We ran r2SCAN+U on Co(VO)2(PO4)2 (space group P21/c) and found that its 3d-projected electron count per Co site in the occupied bands is 7.1, its normalized first moment of the occupied Co 3d projected density of states about the VBM is -3.24 eV, its 3d-projected electron count per V site in the occupied bands is 3.0, its normalized first moment of the occupied V 3d projected density of states about the VBM is -3.58 eV, its 3p-projected electron count per P site in the occupied bands is 1.0 and its normalized first moment of the occupied P 3p projected density of states about the VBM is -6.46 eV.